Compound	Symmetry	System	measured	Theory	Remark	Result
alpha-cristobalite SiO2	P41212	-	-	DFT (r2SCAN)	-	hole mass (harmonic mean over directions) 1.825 m_e
Be2SrN2	I4/mcm	-	-	LAK	doubtful	hole mass (harmonic mean over directions) 2.866 m_e
zinc-blende SiGe	F-43m	at 1 GPa	-	DFT-PBEsol	-	hole mass (harmonic mean over directions) 0.149 m_e
In2CdSe4	Aem2	-	-	DFT-PBEsol	doubtful	hole mass (harmonic mean over directions) 0.212 m_e
BeZn2S3	P3m1	+1% biaxial strain in the (10-10) plane	-	GLLB-SC	-	hole mass (harmonic mean over directions) 0.503 m_e
cuprite (Cu2O)	-	-0.5% (001) biaxial strain	unstrained Cu2O (Pn-3m): hole mass 0.7 m_e	rev-vdW-DF2	-	hole mass (harmonic mean over directions) 0.413 m_e; energy relative to the unstrained cell 0.104 meV/atom; mean in-plane stress, positive in tension -0.240 GPa
ScNiSb	F-43m	on the lattice of LuNiSb	-	DFT-PBEsol	doubtful: the gap is so narrow that the bands may be inverted	hole mass (harmonic mean over directions) 0.329 m_e
NaNCO	R3m	-	-	DFT-PBEsol	-	hole mass (harmonic mean over directions) 2.445 m_e; shear modulus (Hill average) 5.44 GPa; Young's modulus (Hill average) 15.31 GPa; elastic constant C11 35.42 GPa; elastic constant C12 12.52 GPa
Li3KBr4	Pm-3m	-	-	DFT-PBE	-	hole mass (harmonic mean over directions) 1.030 m_e; shear modulus (Hill average) 11.62 GPa; Young's modulus (Hill average) 29.22 GPa; highest zone-centre vibration of the computed cell 221.3 cm⁻¹; Poisson's ratio (Hill average) 0.257; longitudinal speed of sound in a polycrystal 3.459 km/s
Y2Cl3	C2/m	-	-	DFT-PBE	doubtful	hole mass (harmonic mean over directions) 3.173 m_e
cubic BAs	F-43m	+2.4% biaxial strain parallel to (001), zero out-of-plane strain	-	PBE+D3	-	hole mass (harmonic mean over directions) 0.219 m_e; energy relative to the unstrained cell 15.62 meV/atom; mean in-plane stress, positive in tension 7.250 GPa
delafossite CuInO2	R-3m	-	-	PBE+U	doubtful: the gap is so narrow that the bands may be inverted	hole mass (harmonic mean over directions) 2.857 m_e